Simulation summary

We ran r2SCAN+rVV10 on Tl2Ni3F8 in R-3m, rhombohedral and found that its unit cell volume (hexagonal axes) is 609.6 Å³, its number of formula units Z is 3 and its volume per atom is 15.63 Å³.
When rock-salt indium antimonide in Fm-3m, cubic is calculated with SevenNet-l3i5 (machine-learned potential), the unit cell volume is 231.9 Å³ and the number of atoms in the cell is 8.
When MgMnSn in P4/nmm is calculated with PET-OMat-S (machine-learned potential), the unit cell volume is 120.5 Å³ and the number of atoms in the cell is 6.
We ran r2SCAN+D3(BJ) on Na3AgLi2Sb2 in P3m1, trigonal and found that its unit cell volume is 184.2 Å³, its number of formula units Z is 1 and its volume per atom is 23.03 Å³.
We ran GGA-PBEsol on Ba2AgSbO6 in I4/m, tetragonal and found that its unit cell volume (Z = 2) is 287.9 Å³.
When Mg5FeRh6 in Immm, orthorhombic is calculated with r²SCAN, the unit cell volume (Z = 2) is 346.8 Å³.
We ran PET-OMAD-S (machine-learned potential) on LuRbO2 in R-3m, rhombohedral and found that its unit cell volume (hexagonal axes) is 219.7 Å³ and its number of atoms in the cell is 12.
We ran PET-MAD-S 1.6 (machine-learned potential) on Sn5GeSi4 in R3m, rhombohedral and found that its unit cell volume (hexagonal axes) is 824.4 Å³, its number of atoms in the cell is 30 and its volume per atom is 27.48 Å³.
We ran MACE-MPA-0 (machine-learned potential) on Al5PAs4 in I-4m2 and found that its unit cell volume (20 atoms) is 456.2 Å³.
We ran Tersoff (force field) on wurtzite SiGe in P63mc and found that its unit cell volume is 85.09 Å³ and its number of atoms in the cell is 4.
We ran PET-MAD-S 1.6 (machine-learned potential) on GaAl3N3P in Cm, monoclinic and found that its unit cell volume is 205.0 Å³, its number of atoms in the cell is 16 and its volume per atom is 12.81 Å³.
When In2GeO in R-3m, rhombohedral is calculated with MACE-MPA-0 (machine-learned potential), the unit cell volume (hexagonal axes, Z = 6) is 482.3 Å³ and the volume per atom is 20.10 Å³.
We ran GGA-PBEsol on ZrTa in P4/nmm and found that its unit cell volume is 79.47 Å³, its number of formula units Z is 2 and its volume per atom is 19.87 Å³.
When Pb3ZrTi2O9 in Pm, monoclinic is calculated with GGA-PBEsol, the unit cell volume is 197.4 Å³ and the number of atoms in the cell is 15.
We ran MACE-MPA-0 (machine-learned potential) on MgYRh4Sb2 in R-3m, rhombohedral and found that its unit cell volume (hexagonal axes) is 423.4 Å³, its number of atoms in the cell is 24 and its volume per atom is 17.64 Å³.
When zinc-blende cadmium sulfide is calculated with PW91, the unit cell volume is 204.9 Å³, the number of atoms in the cell is 8 and the volume per atom is 25.62 Å³.
We ran BEEF-vdW on Ir2BeSi in Fm-3m, cubic and found that its unit cell volume (Z = 4) is 193.6 Å³.
We ran r²SCAN on NaAsP2S6 in P21, monoclinic and found that its unit cell volume is 472.4 Å³ and its number of atoms in the cell is 20.
We ran GGA-PBEsol on CdZrNi2In in Cmmm and found that its unit cell volume is 332.2 Å³ and its number of formula units Z is 4.
When W4S2Se3Te3 in P3m1, trigonal is calculated with r2SCAN+rVV10, the unit cell volume is 260.3 Å³, the number of formula units Z is 1 and the volume per atom is 21.69 Å³.
We ran r2SCAN+rVV10 on Ca4DyO(BO3)3 in Cm, monoclinic and found that its unit cell volume (Z = 2) is 439.6 Å³.
We ran GFN1-xTB (tight binding) on B2NP in P-6m2 (remark: doubtful: it relaxed to a cell whose proportions differ from the given one's by over 8%) and found that its unit cell volume (Z = 1) is 46.96 Å³.
When Na3PO4 in Pmn21 is calculated with r²SCAN, the unit cell volume (16 atoms) is 216.8 Å³.
We ran PET-OMAD-S (machine-learned potential) on cobalt digermanide (CoGe2) in Fm-3m, cubic and found that its unit cell volume is 173.2 Å³, its number of formula units Z is 4 and its volume per atom is 14.44 Å³.